MnMoO6Sn in P42nm | r²SCAN+U | energy above the convex hull: 69 meV atom⁻¹ | mass per unit volume: 6.03 g/cm3 | formation enthalpy with spin-orbit coupling: -1.962 eV per atom
K2Mn(SO4)2·4H2O in P-1 | r²SCAN+U | energy above the convex hull: 1 meV atom⁻¹ | mass per unit volume: 2.33 g/cm3; vs lab value: K2Mn(SO4)2(H2O)4 (C2/m): density 2.234 g/cm³ (single crystal, 293 K)
AcO6PuY in P-31c | r²SCAN | energy above the convex hull: 79 meV atom⁻¹ | cohesive energy Ec: 6.40 eV per atom | mass per unit volume: 7.30 g/cm3 | formation enthalpy with spin-orbit coupling: -3.345 eV per atom
Al3Li3O8Si in R-3m | r²SCAN | energy above the convex hull: 57 meV atom⁻¹ | cohesive energy Ec: 5.81 eV per atom | mass per unit volume: 3.39 g/cm3
Ca2HfS5Zn in Cmc21 | r²SCAN | energy above the convex hull: 62 meV atom⁻¹ | cohesive energy Ec: 4.83 eV per atom | mass per unit volume: 4.18 g/cm3 | formation enthalpy with spin-orbit coupling: -1.855 eV per atom
Cr2MoO8Pa in C2 | r²SCAN+U | energy above the convex hull: 127 meV atom⁻¹ | mass per unit volume: 7.18 g/cm3 | formation enthalpy with spin-orbit coupling: -2.615 eV per atom
AmF6Na2 in P-1 | r²SCAN | energy above the convex hull: 0.0 meV atom⁻¹ | cohesive energy Ec: 4.42 eV per atom | mass per unit volume: 5.99 g/cm3 | formation enthalpy with spin-orbit coupling: -3.385 eV per atom
N2OZr2 in Pnma | r²SCAN | energy above the convex hull: 100 meV atom⁻¹ | cohesive energy Ec: 7.06 eV per atom | mass per unit volume: 6.66 g/cm3
NbO9Te3 in Cc | r²SCAN | energy above the convex hull: 99 meV atom⁻¹ | cohesive energy Ec: 4.42 eV per atom | mass per unit volume: 5.26 g/cm3 | formation enthalpy with spin-orbit coupling: -1.425 eV per atom
RbLi2TaSe4 in Ama2 | r²SCAN+rVV10 | energy above the convex hull: 21 meV atom⁻¹ | cohesive energy Ec: 4.12 eV per atom | mass per unit volume: 4.22 g/cm3 | formation enthalpy with spin-orbit coupling: -1.222 eV per atom
LaMoO4 in I41/a | r²SCAN+U | energy above the convex hull: 24 meV atom⁻¹ | mass per unit volume: 5.81 g/cm3
Br5Rb2Tl3 in C2/m | r²SCAN+rVV10 | energy above the convex hull: 51 meV atom⁻¹ | cohesive energy Ec: 2.93 eV per atom | mass per unit volume: 5.25 g/cm3 | formation enthalpy with spin-orbit coupling: -1.265 eV per atom
C18H18N4O4 in P-1 | r²SCAN+rVV10 | energy above the convex hull: 356 meV atom⁻¹ | cohesive energy Ec: 4.86 eV per atom | mass per unit volume: 1.49 g/cm3
H7Na3Ru in P42/mnm | r²SCAN | energy above the convex hull: 0.0 meV atom⁻¹ | cohesive energy Ec: 2.69 eV per atom | mass per unit volume: 2.50 g/cm3
O5Sb2Sr2 in Pnma | r²SCAN | energy above the convex hull: 0.0 meV atom⁻¹ | cohesive energy Ec: 4.85 eV per atom | mass per unit volume: 5.02 g/cm3 | formation enthalpy with spin-orbit coupling: -2.305 eV per atom
MgMn4Nb4O24Ta4 in P2 | r²SCAN+U | energy above the convex hull: 64 meV atom⁻¹ | mass per unit volume: 6.57 g/cm3 | formation enthalpy with spin-orbit coupling: -2.847 eV per atom